r²SCAN run on CoRh2Pt9 (P4/mmm, tetragonal) finished: electronic density of states at the Fermi level N(EF) = 1.30 per eV per atom
r²SCAN run on TaIr4Al3 (P4/mmm, tetragonal) finished: bulk modulus B = 266 GPa
r2SCAN+D3(BJ) run on Rb2LiAsF6 (Fm-3m, cubic), -3.6% strain along the [001] axis, no transverse cell relaxation finished: calculated band gap Eg = 4.87 eV
r2SCAN+rVV10 run on C8H9NO (P-1) finished: average net Bader charge per C atom = 0.21 e, average net Bader charge per H atom = 0.10 e, average net Bader charge per O atom = -1.25 e, average net Bader charge per N atom = -1.38 e
r²SCAN run on GaSiP (R3m, rhombohedral) finished: me* = 0.33 m₀
HSE run on TiSbPoO6 (P312, trigonal) finished: maximum absolute site-projected moment within Ti spheres = 0.60 Bohr magnetons
GGA-PBEsol run on Sn2GeSi (P-6m2) finished: bulk modulus B = 57 GPa
r²SCAN run on IrSn4 (P3121), dilute Pt solute (remark: it replaces Ir; with a chemical potential of -0.89 eV for the replaced atom) finished: enthalpy of dissolution of the solute from its elemental form = -1.07 eV